Calculated properties

We ran MACE-MPA-0 (machine-learned potential) on Cd3SSe2 (space group Cc) and found that its cell volume V is 692.7 Å³ and its number of atoms in the cell is 24.
We ran SevenNet-l3i5 (machine-learned potential) on Pd$_3$Zr$_3$GeSi$_2$ (space group Imm2) and found that its cell volume V (18 atoms) is 346.3 Å³.
We ran r2SCAN+D3(BJ)-ATM on InSbSe$_3$ (space group Cmc2$_1$) and found that its cell volume V (Z = 4) is 537.9 Å³.
We ran optB86b-vdW on β-HfNI and found that its cell volume V (hexagonal axes) is 370.8 Å³ and its number of atoms in the cell is 18.
When Co$_3$Fe (space group P$\bar{6}$m2) is calculated with EAM (force field), the cell volume V (Z = 1) is 44.74 Å³.
We ran rVV10 on C$_6$H$_6$Cl$_2$N$_2$O (space group P$\bar{1}$) and found that its cell volume V is 378.9 Å³ and its number of formula units Z is 2.
When NbTa (space group Cmmm) is calculated with r²SCAN, the cell volume V (4 atoms) is 72.26 Å³.
We ran r2SCAN+rVV10 on VRbTe$_2$ (space group C2/c) and found that its cell volume V (Z = 4) is 581.9 Å³.